Calculated properties

Hf3TaMn3Fe5 [P3m1] by r2SCAN → cell volume 172.9 Å³, number of atoms in the cell 12
V4Al [Immm] by r2SCAN → cell volume (40 atoms) 563.6 Å³
Mo3PtSe2S2Te4 [Cm] by PBEsol → cell volume 530.8 Å³, number of formula units Z 2
Sc2ZrO5 [P-1] by r2SCAN → cell volume (Z = 4) 377.6 Å³
Y6SiSe3S2 [C2/m] by r2SCAN → cell volume 559.2 Å³, number of atoms in the cell 24
Ba2Pt2Pd2Sb3 [I-4m2] by PET-OMat-S (machine-learned potential) → cell volume (18 atoms) 471.0 Å³
CsAg [P-43m] by PBE → cell volume (Z = 4) 407.8 Å³
TaMoIrRh [Pmmm] by HSE06 → cell volume (4 atoms) 59.89 Å³
Hg2SSe [P-4m2] by PBE → cell volume 115.9 Å³, number of formula units Z 1
ReCoOs2Ir4 [P4/nmm] by r2SCAN → cell volume 221.6 Å³, number of formula units Z 2
Ag6ZnSn [P-1] by r2SCAN → cell volume 147.2 Å³, number of formula units Z 1
rutile GeO2 [P42/mnm] by rigid-ion Morse (force field) → cell volume 56.43 Å³, number of formula units Z 2
Pd4Si [I4/m] by r2SCAN → cell volume 146.1 Å³, number of atoms in the cell 10
Ta5V2 [R-3m] by r2SCAN+D3(BJ)-ATM → cell volume (hexagonal axes) 348.2 Å³, number of atoms in the cell 21, volume per atom 16.58 Å³
NaNbN2 [R-3m] by r2SCAN → cell volume (hexagonal axes) 142.5 Å³, number of atoms in the cell 12, volume per atom 11.87 Å³
CaZnSn [P63mc] by PET-OMAD-S (machine-learned potential) → cell volume 136.6 Å³, number of formula units Z 2, volume per atom 22.77 Å³
ZrIr [Pm-3m] by r2SCANh → cell volume (Z = 1) 35.68 Å³, volume per atom 17.84 Å³
Lu2RuTe2 [I-42d] by r2SCAN → cell volume (Z = 4) 498.8 Å³
PGaO2S [P4mm] by HSE06+D3 → cell volume 66.15 Å³, number of atoms in the cell 5
MgCdHgMnO4 [Cm] by r2SCAN (remark: not the ground state) → cell volume (Z = 2) 231.0 Å³
LaAgAu [Imm2] by r2SCAN → cell volume 290.4 Å³, number of atoms in the cell 12
KTlCa2F8 [Pmmm] by r2SCAN → cell volume (12 atoms) 172.0 Å³
ordered W0.5Mo0.5 [C2/m] by PET-MAD-S 1.6 (machine-learned potential) → cell volume (16 atoms) 254.2 Å³
rocksalt aluminum nitride by HSE06 → cell volume 65.47 Å³, number of atoms in the cell 8, volume per atom 8.184 Å³
A15 Nb3Ga by PET-OMAD-S (machine-learned potential) → cell volume (Z = 2) 134.4 Å³
zincblende indium(III) arsenide [F-43m] by r2SCAN → cell volume 227.3 Å³, number of formula units Z 4
CsRbAuCl [R3m] by PBEsol → cell volume (hexagonal axes) 483.3 Å³, number of formula units Z 3
Sc3PtZn2 [P-3m1] by PET-OMat-S (machine-learned potential) → cell volume (6 atoms) 110.5 Å³, volume per atom 18.42 Å³
YCuGaSi [Cmcm] by r2SCAN → cell volume (Z = 4) 279.2 Å³, volume per atom 17.45 Å³
weissbergite (thallium antimony sulfide) [P-1] by r2SCAN → cell volume (Z = 4) 446.9 Å³
CsRb2At3 [P-3m1] by r2SCAN → cell volume (Z = 1) 342.9 Å³
V3Ni2Ir [C2/m] by r2SCAN → cell volume 148.1 Å³, number of formula units Z 2